* ZrTiN2I2 [Pmm2]: PBE+D3(BJ) cell volume V 133.1 Å³, number of formula units Z 1, volume per atom 22.18 Å³
* trigonal GeSi5C5Sn [P3m1]: MACE-MPA-0 (machine-learned potential) cell volume V 152.8 Å³, number of formula units Z 1